DFT results

CsKCa2Sb2 (P4mm) / r²SCAN+rVV10 / per-axis rms displacement of Cs atoms from equilibrium at 298 K: 0.169 angstrom / per-axis rms displacement of K atoms from equilibrium at 298 K: 0.228 angstrom / per-axis rms displacement of Ca atoms from equilibrium at 298 K: 0.129 angstrom / per-axis rms displacement of Sb atoms from equilibrium at 298 K: 0.129 angstrom
RbGdS2 (R-3m) / r²SCAN+rVV10 / per-axis rms displacement of Rb atoms from equilibrium at 298 K: 0.121 angstrom / per-axis rms displacement of Gd atoms from equilibrium at 298 K: 0.084 angstrom / per-axis rms displacement of S atoms from equilibrium at 298 K: 0.091 angstrom
Fe3Co4Al (P4/mmm) / r2SCAN / per-axis rms displacement of Fe atoms from equilibrium at 298 K: 0.057 angstrom / per-axis rms displacement of Co atoms from equilibrium at 298 K: 0.057 angstrom / per-axis rms displacement of Al atoms from equilibrium at 298 K: 0.063 angstrom
Na2CeS3 (C2/m) / r2SCAN / per-axis rms displacement of Na atoms from equilibrium at 298 K: 0.143 angstrom / per-axis rms displacement of Ce atoms from equilibrium at 298 K: 0.091 angstrom / per-axis rms displacement of S atoms from equilibrium at 298 K: 0.106 angstrom
Mg2NiNb2O8 (C2/c) / r²SCAN+U / per-axis rms displacement of Mg atoms from equilibrium at 298 K: 0.076 angstrom / per-axis rms displacement of Ni atoms from equilibrium at 298 K: 0.070 angstrom / per-axis rms displacement of Nb atoms from equilibrium at 298 K: 0.061 angstrom / per-axis rms displacement of O atoms from equilibrium at 298 K: 0.076 angstrom
YInSe2 (R3m) / r²SCAN+rVV10 / per-axis rms displacement of Y atoms from equilibrium at 298 K: 0.108 angstrom / per-axis rms displacement of In atoms from equilibrium at 298 K: 0.222 angstrom / per-axis rms displacement of Se atoms from equilibrium at 298 K: 0.107 angstrom
α-BP3N6 / r2SCAN / per-axis rms displacement of B atoms from equilibrium at 298 K: 0.056 angstrom / per-axis rms displacement of P atoms from equilibrium at 298 K: 0.049 angstrom / per-axis rms displacement of N atoms from equilibrium at 298 K: 0.062 angstrom
RbIn3Cr2O8(OH)6 (R-3m) / r2SCAN / per-axis rms displacement of Rb atoms from equilibrium at 298 K: 0.130 angstrom / per-axis rms displacement of In atoms from equilibrium at 298 K: 0.092 angstrom / per-axis rms displacement of Cr atoms from equilibrium at 298 K: 0.096 angstrom / per-axis rms displacement of O atoms from equilibrium at 298 K: 0.123 angstrom / per-axis rms displacement of H atoms from equilibrium at 298 K: 0.172 angstrom
C12H12Ag2N8Zn (P-421c) / r²SCAN+rVV10 / per-axis rms displacement of Ag atoms from equilibrium at 298 K: 0.143 angstrom / per-axis rms displacement of Zn atoms from equilibrium at 298 K: 0.121 angstrom / per-axis rms displacement of C atoms from equilibrium at 298 K: 0.146 angstrom / per-axis rms displacement of N atoms from equilibrium at 298 K: 0.141 angstrom / per-axis rms displacement of H atoms from equilibrium at 298 K: 0.215 angstrom
Cs4ZrO4 (P21/c) / r²SCAN+rVV10 / per-axis rms displacement of Cs atoms from equilibrium at 298 K: 0.151 angstrom / per-axis rms displacement of Zr atoms from equilibrium at 298 K: 0.118 angstrom / per-axis rms displacement of O atoms from equilibrium at 298 K: 0.162 angstrom
orthorhombic ruthenium diboride / r2SCAN / per-axis rms displacement of Ru atoms from equilibrium at 298 K: 0.048 angstrom / per-axis rms displacement of B atoms from equilibrium at 298 K: 0.061 angstrom
SrBi3 (Pm-3m) / r²SCAN+rVV10 / per-axis rms displacement of Sr atoms from equilibrium at 298 K: 0.137 angstrom / per-axis rms displacement of Bi atoms from equilibrium at 298 K: 0.148 angstrom